Simulation summary

formula  symmetry  functional  DFT-RPBE CO adsorption energy [eV]
BaAuAs (10-12) surface  P6_3/mmc  RPBE  -0.23